Calculated properties

Within PBEsol, a neutral gallium interstitial in monoclinic Pt₂GaSi (P2₁/m, no. 11) (32-site supercell) is found to have a near-Fermi-level density of states (DOS, window half-width ≈ 0.4 eV) of 0.213 states/eV per atom.
Within LAK, tetragonal Sc₂HfIn (P4/mmm, no. 123) is found to have a near-Fermi-level density of states (DOS, window half-width ≈ 0.4 eV) of 0.898 states/eV per atom.
Within HSE06, MnCo2Al (P4/mmm) is found to have a near-Fermi-level density of states (DOS, window half-width ≈ 0.4 eV) of 0.537 states/eV per atom, a spin polarization near EF of -31.17 % and a maximum spin magnetic moment on a single atom of 3.519 μB.
Within HSE06, molybdenum replacing tungsten in hexagonal W₂Cr₂CN₃ (P6̄m2, no. 187) (5.56% Mo doping) is found to have a near-Fermi-level density of states (DOS, window half-width ≈ 0.4 eV) of 0.404 states/eV per atom.
trigonal Cd₆SSeTe₄ (P3m1, no. 156) was studied in HLE17, where its near-Fermi-level density of states (DOS, window half-width ≈ 0.4 eV) equals 0.287 states/eV per atom.
Within PBEsol, La5PbSiO12 (C2) is found to have a near-Fermi-level density of states (DOS, window half-width ≈ 0.4 eV) of 0.613 states/eV per atom, a modulus of rigidity (Hill average) of 50.41 GPa, a modulus of elasticity (Hill average) of 134.1 GPa, a maximum zone-centre vibrational frequency of the computational cell of 602.3 cm⁻¹, a Hill-averaged Poisson ratio of 0.330 and a longitudinal sound speed in the polycrystalline material of 5.537 km s⁻¹.
rhombohedral Ta₃Nb₄Co₆ (R3̄m, no. 166) was studied in r2SCAN-L, where its near-Fermi-level density of states (DOS, window half-width ≈ 0.4 eV) equals 1.039 states/eV per atom.
Within r2SCAN, orthorhombic Ag₁₃In₃ (Amm2, no. 38) (remark: doubtful) is found to have a near-Fermi-level density of states (DOS, window half-width ≈ 0.4 eV) of 0.252 states/eV per atom.